First-principles data

According to r²SCAN, Pa₂ClF₈ [C2/m, no. 12] has an absolute value of the spin moment μ_S at the Pa site (SOC included) of 0.32 μB and a net spin magnetisation including spin-orbit coupling of 0.85 μB per formula unit.

At the r²SCAN level, Hf₂TiBi₂ [Cmc2₁, no. 36] shows an absolute value of the spin moment μ_S at the Ti site (SOC included) of 0.13 μB and a net spin magnetisation including spin-orbit coupling of 0.13 μB per formula unit.

According to r2SCAN+rVV10, YbYSe3 [Cmcm] has an absolute value of the spin moment μ_S at the Yb site (SOC included) of 0.54 μB.

At the r2SCAN+U level, Cd2PtPuO6 [C2/m] shows an absolute value of the spin moment μ_S at the Pt site (SOC included) of 0.25 μB, an absolute value of the spin moment μ_S at the Pu site (SOC included) of 2.32 μB, an absolute value of the spin moment μ_S at the O site (SOC included) of 0.10 μB and a net spin magnetisation including spin-orbit coupling of 2.05 μB per formula unit.